Computed values

## CaInSn2 (P4/mmm)
PBE results
conventional cell volume: 108.2 Å³
number of atoms in the cell: 4

## Ni2Si2O7 (C2/m)
PBE+U results
unit cell volume (Z = 2): 236.3 Å³

## TiW6Al (R-3m)
PBEsol results
unit-cell volume (hexagonal axes, Z = 3): 370.7 Å³
volume per atom: 15.44 Å³

## ScTi5 (P-62m)
vdW-DF results
conventional cell volume (6 atoms): 112.5 Å³

## cubic perovskite BaZrO3
r2SCAN results
volume of the unit cell: 74.35 Å³
number of atoms in the cell: 5

## Sc2SbS (Pnma)
PBEsol results
volume of the conventional unit cell (16 atoms): 341.3 Å³
volume per atom: 21.33 Å³

## Ga2SSe2 (I4_1md)
PET-OMat-S (machine-learned potential) results
conventional cell volume: 576.4 Å³
number of formula units Z: 4

## B6O (R-3m)
B3LYP results
cell volume (hexagonal axes): 308.3 Å³
number of formula units Z: 6
volume per atom: 7.340 Å³

## LaOsSi3 (I4mm)
optB86b-vdW results
cell volume V: 183.4 Å³
number of atoms in the cell: 10

## EuPdIn4 (Cmcm)
r2SCAN results
volume of the conventional unit cell: 574.1 Å³
number of formula units Z: 4

## YScZrO5 (P-1)
r2SCAN results
cell volume V (32 atoms): 401.6 Å³
volume per atom: 12.55 Å³

## Mg5Pt3 (I4/mcm)
PBEsol results
unit cell volume (32 atoms): 553.1 Å³

## cubic LuCu5
r2SCAN results
cell volume V: 329.3 Å³
number of atoms in the cell: 24

## HoY3Fe4Ge8O28 (P1)
r2SCAN+U results
cell volume: 544.3 Å³
number of atoms in the cell: 44
volume per atom: 12.37 Å³

## Ba2SrMgSi2 (Pmc21)
PBEsol results
unit-cell volume: 366.9 Å³
number of formula units Z: 2

## Mg2Cd5STe6 (R3m)
r2SCAN results
volume of the unit cell (hexagonal axes): 1396 Å³
number of atoms in the cell: 42

## Ca2TiPbO6 (Fm-3m)
PBEsol results
volume of the conventional unit cell (Z = 4): 517.3 Å³
volume per atom: 12.93 Å³

## Co8NbRh15S32 (Cm)
r2SCAN results
unit cell volume: 1894 Å³
number of formula units Z: 2

## Co2AgAl (P-6m2)
PBE results
unit-cell volume (Z = 1): 53.43 Å³

## Y2PTe2S (P-3m1)
PBE results
unit cell volume: 147.8 Å³
number of formula units Z: 1

## La4SiAsS2 (P2/m)
r2SCAN+rVV10 results
unit cell volume (8 atoms): 221.9 Å³

## AgYAl (P6_3/mmc)
HSEsol+SOC results
unit cell volume (Z = 2): 126.9 Å³

## WC-type ZrTe
AM05 results
conventional cell volume: 46.45 Å³
number of formula units Z: 1

## zinc-blende TlBi
r2SCAN results
unit cell volume (Z = 4): 329.0 Å³

## LaBiGa2O6 (Imm2)
PBEsol results
volume of the conventional unit cell: 233.7 Å³
number of formula units Z: 2

## cubic CsCdBr3
r2SCAN+rVV10 results
unit cell volume: 165.9 Å³
number of atoms in the cell: 5
volume per atom: 33.17 Å³

## ThPu2C2 (R-3m)
r2SCAN results
unit-cell volume (hexagonal axes, Z = 3): 326.2 Å³

## CaMgSi (P4/nmm)
r2SCAN results
unit-cell volume (6 atoms): 139.8 Å³
volume per atom: 23.29 Å³

## BaCdTe2 (Pnma)
r2SCAN results
conventional cell volume: 605.4 Å³
number of formula units Z: 4

## Rb3NpCl7 (Cm)
r2SCAN+rVV10 results
volume of the unit cell (22 atoms): 727.1 Å³
volume per atom: 33.05 Å³

## W2AlRh (Pmm2)
PBEsol results
conventional cell volume: 59.17 Å³
number of formula units Z: 1

## C4H7N5O2 (P2_1/c)
r2SCAN+rVV10 results
unit-cell volume: 630.7 Å³
number of atoms in the cell: 72